Calculated properties

| Compound | Symmetry | Case | Theory | Remark | Result |
|---|---|---|---|---|---|
| Ba3N2 | No. 164 | - | r²SCAN+rVV10 | - | unscreened intraband plasma energy 1.38 eV; minimum Drude plasma frequency over polarization directions 0.48 eV; lowest volume plasmon energy Ep 8.50 eV; solar-weighted absorptance of an optically thick sample 70 %; visible light transmission (VLT) through a 10 nm film 64 %; hyperbolic bandwidth 0.01 eV |
| GaZnKCl4 | No. 11 | - | r²SCAN+rVV10 | - | convex hull distance ΔE_hull 83 meV atom⁻¹; cohesion energy 3.05 eV/atom; density 2.84 g cm⁻³ |
| Bi4Te5Se | No. 12 | - | r²SCAN+rVV10 | - | stiffness coefficient c44 23.5 GPa; stiffness coefficient c55 15.3 GPa; stiffness coefficient c66 18.0 GPa; stiffness coefficient c15 0.3 GPa; stiffness coefficient c25 -8.1 GPa; stiffness coefficient c35 -9.1 GPa |
| Al2Ca5 | No. 72 | - | r²SCAN | - | colour parameter L* 82; CIELAB red-green coordinate a* -2; CIELAB b* 2; C* value in CIELAB color space 3 |
| Ta4WMo5 | P4/mmm | - | r²SCAN | - | stiffness coefficient c11 433 GPa; stiffness coefficient c12 165 GPa; stiffness coefficient c13 162 GPa; stiffness coefficient c33 430 GPa; stiffness coefficient c44 78.6 GPa; stiffness coefficient c66 77.6 GPa |
| Pd3P2S8 | No. 164 | hole self-trapping | r²SCAN+rVV10 | no self-trapped carrier was found | polaron stabilization energy 0.00 eV |
| NiTc3P4 | No. 6 | - | r²SCAN | - | V/N 13.2 Å^3/atom |
| GaAlFe2K2H12 | No. 5 | under biaxial strain of -1.5% in the (001) plane | r²SCAN | - | V/N 10.2 Å^3/atom |